Crystal  Space group  Functional  Result
Y4C2BiS  P-6m2  r2SCAN meta-GGA  interband ε2 (0.5 eV) 17; interband ε2 (0.75 eV) 21; interband ε2 (1 eV) 12; interband ε2 (1.25 eV) 6.1; interband ε2 (1.5 eV) 8.0; interband ε2 (2 eV) 9.2
monoclinic yttrium copper scandium telluride (YCu2ScTe4)  P2/m  r²SCAN+rVV10  isochoric specific heat at 298 K 0.250 J/(g K)
La4Cu6MgS10  P-1  r2SCAN meta-GGA  electron Frohlich coupling 1.41; electron polaron binding 46 meV; electron polaron mass 1.2 m_e; hole Frohlich coupling 1.51; hole polaron binding 49 meV; hole polaron mass 1.4 m_e
AgPH2Se2  C2/m  r²SCAN+rVV10  energy above hull 0.0 meV/atom; cohesive energy 2.90 eV/atom; density 4.46 g/cm³